{"formula": "lanthanum rhodium oxide", "sg": "No. 74", "xc": "r²SCAN shifted to the HSE06 gap", "index of refraction for a-polarized light (589 nm)": 3.07, "refractive index along the b axis at 589 nm": 2.98, "c-axis refractive index at 589 nm": 3.16}
{"formula": "Sr2LaGaS5", "sg": "No. 33", "xc": "r2SCAN meta-GGA", "mean atomic volume [Å3/atom]": 24.6}
{"formula": "Li6NI3", "sg": "No. 225", "xc": "HSE06 hybrid DFT", "computed lowest direct bandgap [eV]": 3.68}
{"formula": "RbPbCuF6", "sg": "Imma", "xc": "r²SCAN shifted to the HSE06 gap", "refractive index in the long-wavelength limit": 1.74, "clamped-ion dielectric permittivity ε(∞)": 3.04, "optical constant n at 589 nm": 1.92, "Δn (long-wavelength limit)": 0.057, "Δn(589 nm)": 0.202, "energy at which direct absorption first reaches 1 per micrometre [eV]": 2.08}
{"formula": "K2BaPuO6", "sg": "No. 14", "xc": "r2SCAN meta-GGA", "5f-projected electron count per Pu site in the occupied bands": 4.7, "band center ε_5f − E_VBM of occupied Pu states [eV]": -2.11, "2p-projected electron count per O site in the occupied bands": 4.7, "band center ε_2p − E_VBM of occupied O states [eV]": -1.77}
{"formula": "Ge2TeSe", "sg": "No. 160", "case": "Se_{Ge}, on the 3a site, fractional coordinates 0, 0, 0.17", "xc": "r²SCAN+rVV10 with HSE06 band edges", "remark": "further charges may be stable", "transition level ε(0/2−) measured from the VBM [eV]": 0.07, "transition level ε(0/2−) measured down from the CBM [eV]": 0.38, "transition level ε(2−/4−) measured from the VBM [eV]": 0.28, "transition level ε(2−/4−) measured down from the CBM [eV]": 0.17}
{"formula": "Y12Co6Pb", "sg": "No. 204", "xc": "r2SCAN meta-GGA", "shortest Co–Co distance [Å]": 2.15, "minimum Y–Co interatomic distance [Å]": 2.71, "minimum Y–Pb interatomic distance [Å]": 3.50}
{"formula": "Mg2InPN4", "sg": "No. 31", "xc": "r2SCAN meta-GGA", "hole effective mass along a [m_e]": 0.85, "hole effective mass along c [m_e]": 5.3, "b-axis hole effective mass [m_e]": 8.0}
{"formula": "YZnAlGe2", "sg": "No. 156", "xc": "r2SCAN meta-GGA", "imaginary part of the interband dielectric function at 0.5 eV": 1.6, "imaginary part of the interband dielectric function at 0.75 eV": 1.7, "imaginary part of the interband dielectric function at 1 eV": 16, "imaginary part of the interband dielectric function at 1.25 eV": 20, "imaginary part of the interband dielectric function at 1.5 eV": 20, "imaginary part of the interband dielectric function at 2 eV": 16}
{"formula": "NdPS", "sg": "Pnma", "case": "As on S's site, site 4c at 0.48 0.25 0.69", "xc": "HSE06 hybrid DFT", "remark": "4f levels left out", "transition level ε(+/0) measured from the VBM [eV]": 0.26, "transition level ε(+/0) measured down from the CBM [eV]": 0.50, "transition level ε(0/−) measured from the VBM [eV]": 0.49, "transition level ε(0/−) measured down from the CBM [eV]": 0.27}
{"formula": "Lu6InPbC2", "sg": "P4/mmm", "case": "2 + 2 superlattice", "xc": "DFT (PBEsol)", "mean atomic volume [Å3/atom]": 21.0}
{"formula": "zinc-blende gallium(III) phosphide", "sg": "No. 216", "case": "v_{Ga}-Mg_{Ga}", "xc": "HSE06 hybrid DFT", "remark": "Mg_Ga–v_Ga(0) can rearrange into a lower defect; Mg_Ga–v_Ga(-1) can rearrange into a lower defect; Mg_Ga–v_Ga can rearrange into a lower defect", "transition level ε(0/−) measured from the VBM [eV]": 0.43, "transition level ε(0/−) measured down from the CBM [eV]": 1.80}